Simulation summary

We ran r²SCAN+rVV10 on monoclinic Hf<sub>2</sub>Pt<sub>2</sub>S<sub>3</sub>Se<sub>5</sub> (Pm, monoclinic) and found that its unit cell volume is 268.4 Å³ and its number of formula units Z is 1.
We ran BEEF-vdW on orthorhombic Pt<sub>3</sub>Co<sub>2</sub> (Cmmm, orthorhombic) and found that its unit cell volume (10 atoms) is 142.4 Å³.
We ran DFT-PBEsol on CdCu2O3 (Pmmn) and found that its unit cell volume is 141.0 Å³ and its number of formula units Z is 2.
We ran PET-MAD-S 1.6 (machine-learned potential) on tetragonal Mg<sub>2</sub>Zn<sub>3</sub>O<sub>5</sub> (I-4m2, tetragonal) and found that its unit cell volume is 236.4 Å³ and its number of formula units Z is 2.
When BaCu3Si2 (C2/m) is calculated with revTPSS, the unit cell volume (24 atoms) is 415.2 Å³.
When tetragonal Rb<sub>2</sub>NaLiTe<sub>2</sub> (P-4m2, tetragonal) is calculated with DFT-PBEsol, the unit cell volume is 204.2 Å³ and the number of atoms in the cell is 6.
We ran DFT-PBE on trigonal dichromium tritelluride (Cr<sub>2</sub>Te<sub>3</sub>) (P-31c, trigonal) and found that its unit cell volume is 506.2 Å³ and its number of atoms in the cell is 20.
When orthorhombic ScCu<sub>4</sub>Ga (Cmmm, orthorhombic) is calculated with DFT-r2SCAN, the unit cell volume (Z = 2) is 169.0 Å³.
We ran DFT (LDA) on tetragonal barium copper sulfide fluoride (BaCuSF) (P4/nmm, tetragonal) and found that its unit cell volume is 140.6 Å³, its number of formula units Z is 2 and its volume per atom is 17.58 Å³.
We ran DFT (LDA) on cubic Sr<sub>3</sub>GaO (Pm-3m, cubic) and found that its unit cell volume (Z = 1) is 125.3 Å³.
When monoclinic TiNb<sub>5</sub> (C2/m, monoclinic) is calculated with PET-OMat-S (machine-learned potential), the unit cell volume (Z = 2) is 217.3 Å³.
We ran DFT-r2SCAN on La2GaTe (R-3m) and found that its unit cell volume (hexagonal axes, Z = 3) is 396.1 Å³.
When geikielite (magnesium titanium trioxide) is calculated with BEEF-vdW, the unit cell volume (hexagonal axes) is 318.1 Å³ and the number of formula units Z is 6.
We ran vdW-DF-cx on V3Cu4 (P6/mmm) and found that its unit cell volume is 87.57 Å³ and its number of atoms in the cell is 7.
When B11 TiAg is calculated with DFT-r2SCAN, the unit cell volume is 67.52 Å³ and the number of atoms in the cell is 4.
We ran BEEF-vdW on monoclinic C<sub>5</sub>H<sub>6</sub>O<sub>2</sub> (P2<sub>1</sub>/c, monoclinic) and found that its unit cell volume (104 atoms) is 1015 Å³.
When hcp yttrium (P6<sub>3</sub>/mmc, hexagonal) is calculated with DFT-r2SCAN, the unit cell volume (2 atoms) is 66.67 Å³.
When Ti5Te4 (I4/m) is calculated with DFT-PBEsol, the unit cell volume (Z = 2) is 372.0 Å³.
We ran r²SCAN+rVV10 on (NH4)2C6O8N6 (C2/m) and found that its unit cell volume (Z = 2) is 549.0 Å³ and its volume per atom is 9.150 Å³.
We ran SevenNet-0 (machine-learned potential) on hexagonal Zr<sub>4</sub>CdC<sub>2</sub>As (P-6m2, hexagonal) and found that its unit cell volume is 141.3 Å³ and its number of formula units Z is 1.
We ran DFT-PBE on rhombohedral Mn<sub>3</sub>Co<sub>3</sub>C<sub>8</sub> (R-3m, rhombohedral) and found that its unit cell volume (hexagonal axes) is 383.9 Å³ and its number of atoms in the cell is 42.
When cubic Cs<sub>2</sub>RbGaF<sub>6</sub> (Fm-3m, cubic) is calculated with DFT-PBEsol, the unit cell volume is 760.1 Å³ and the number of formula units Z is 4.
We ran DFT-PBEsol on tetragonal thallium metaniobate (TlNbO<sub>3</sub>) (P4mm, tetragonal) (remark: doubtful: it relaxed to a cell whose proportions differ from the given one's by over 8%) and found that its unit cell volume (Z = 1) is 78.19 Å³.
When monoclinic ScYAl<sub>2</sub>N<sub>4</sub> (P2/m, monoclinic) is calculated with DFT-PBEsol, the unit cell volume is 84.32 Å³, the number of atoms in the cell is 8 and the volume per atom is 10.54 Å³.
When orthorhombic lanthanum gallium oxide is calculated with r²SCAN-L (remark: doubtful: the cell isn't fully relaxed), the unit cell volume (20 atoms) is 238.4 Å³.
We ran r²SCAN+D4 on triclinic Ag<sub>2</sub>Zn<sub>2</sub>AlGaS<sub>6</sub> (P1, triclinic) and found that its unit cell volume is 246.2 Å³, its number of atoms in the cell is 12 and its volume per atom is 20.52 Å³.
When cubic HfAuIn (F-43m, cubic) is calculated with DFT-r2SCAN, the unit cell volume (Z = 4) is 265.8 Å³ and the volume per atom is 22.15 Å³.
When tetragonal InPS<sub>4</sub> (I-4, tetragonal) is calculated with SCAN, the unit cell volume is 296.0 Å³, the number of formula units Z is 2 and the volume per atom is 24.67 Å³.
When orthorhombic MgSc<sub>3</sub> (Imm2, orthorhombic) is calculated with DFT-PBEsol, the unit cell volume (Z = 2) is 185.8 Å³ and the volume per atom is 23.23 Å³.
We ran DFT-r2SCAN on tetragonal LaInSc<sub>2</sub>Te<sub>2</sub> (P4mm, tetragonal) and found that its unit cell volume is 167.5 Å³ and its number of formula units Z is 1.
When HoFe10Si2 (Immm) is calculated with DFT-PBE, the unit cell volume is 326.6 Å³, the number of formula units Z is 2 and the volume per atom is 12.56 Å³.
We ran DFT-r2SCAN on Mg3Cd3Se2Te4 (P3m1) and found that its unit cell volume is 383.4 Å³ and its number of formula units Z is 1.